Simulation summary

Hf2ZrTi3N6 in C2/m by DFT-r2SCAN => unit-cell volume (24 atoms) 256.0 Å³, volume per atom 10.67 Å³